Computed values

phonons at Γ and the response to a field (r²SCAN+rVV10) gives InTeS in P2₁/c a polar phonon's effective energy of 12 meV.
HSEsol gives KCaBrCl₄ in Pnma an energy of formation of -1.71 eV per atom.